We ran DFT-r2SCAN on Al6HfSc [P4/mmm] and found that its real part ε1 of the complex permittivity for 633 nm light is 8.0 and its imaginary part of the dielectric constant at a wavelength of 633 nm is 20.
We ran DFT-r2SCAN on Ag2MgY [Fm-3m] and found that its real part ε1 of the complex permittivity for 633 nm light is -8.1 and its imaginary part of the dielectric constant at a wavelength of 633 nm is 5.3.
When La2RuY [Pnma] is calculated with DFT-r2SCAN, the real part ε1 of the complex permittivity for 633 nm light is -1.2 and the imaginary part of the dielectric constant at a wavelength of 633 nm is 23.
When SrPd2Ge [P63/mmc] is calculated with DFT-r2SCAN, the real part ε1 of the complex permittivity for 633 nm light is -4.2 and the imaginary part of the dielectric constant at a wavelength of 633 nm is 6.9.
We ran DFT-r2SCAN on Ga2NiYZn [I-4m2] and found that its real part ε1 of the complex permittivity for 633 nm light is -1.5 and its imaginary part of the dielectric constant at a wavelength of 633 nm is 9.3.
We ran DFT-r2SCAN on CaLaNi4Sn2 [P-6m2] and found that its real part ε1 of the complex permittivity for 633 nm light is -0.39 and its imaginary part of the dielectric constant at a wavelength of 633 nm is 11.
When Ag2Mg3Pd2 [C2/m] is calculated with DFT-r2SCAN, the real part ε1 of the complex permittivity for 633 nm light is -15 and the imaginary part of the dielectric constant at a wavelength of 633 nm is 4.9.
When AuCu6Zn5 [Immm] is calculated with DFT-r2SCAN, the real part ε1 of the complex permittivity for 633 nm light is -16 and the imaginary part of the dielectric constant at a wavelength of 633 nm is 2.8.
When MnS4V [P2/m] is calculated with r2SCAN+rVV10, the real part ε1 of the complex permittivity for 633 nm light is 8.3 and the imaginary part of the dielectric constant at a wavelength of 633 nm is 9.9.
When Ba2O6TaZn [Fm-3m] is calculated with DFT-r2SCAN, the real part ε1 of the complex permittivity for 633 nm light is 0.97 and the imaginary part of the dielectric constant at a wavelength of 633 nm is 0.29.
We ran DFT-r2SCAN on NZnZr3 [Cmcm] and found that its real part ε1 of the complex permittivity for 633 nm light is -0.12 and its imaginary part of the dielectric constant at a wavelength of 633 nm is 21.
We ran DFT-r2SCAN on BaGe2Pd2 [Cmcm] and found that its real part ε1 of the complex permittivity for 633 nm light is -4.2 and its imaginary part of the dielectric constant at a wavelength of 633 nm is 15.